First-principles data

At the r²SCAN+U+rVV10 level, Rb$_2$VI$_5$ [Cm] shows a unit cell volume of 715.2 Å³ and a number of atoms in the cell of 16.
At the r²SCAN level, Sr$_2$Pd$_3$As$_3$ [Immm] shows a unit cell volume (32 atoms) of 676.2 Å³.
At the MACE-MPA-0 (machine-learned potential) level, Mg$_2$CdZn$_3$O$_6$ [P3m1] shows a unit cell volume of 156.1 Å³ and a number of formula units Z of 1.
According to r²SCAN, Zr$_4$Ta$_4$AgAu$_3$ [I4mm] has a unit cell volume (24 atoms) of 460.3 Å³.